Within r²SCAN, CaRh2Si2 (space group I4/mmm) is found to have a total spin moment of 0.00 μB per formula unit.
Within r²SCAN, manganese aluminum boride MAB phase (remark: other calculations of this phase find no net moment) is found to have a total spin moment of 0.88 μB per formula unit.
NiRhF6 (space group R-3) was studied in r²SCAN, where its total spin moment equals 3.00 μB per formula unit.
Within r2SCAN+U+rVV10, LiVHP3O10 (space group Pca21) (remark: the magnetic order is undecided) is found to have a total spin moment of 2.00 μB per formula unit.